Computed values

Formula & Space group & Theory & Electric field gradient Vzz at Sb [×10²¹ V/m²] & ηQ(Sb) & Unsigned quadrupole coupling constant (QCC) of Sb [MHz] & Highest zero-field quadrupole resonance frequency of the Sb nuclei [MHz] & Electric field gradient Vzz at Kr [×10²¹ V/m²] & ηQ(Kr) \\
\hline
SbKrF7 & P21/c & r2SCAN+rVV10 & 10.3 & 0.11 & 136 & 40.6 & 170 & 0.01 \\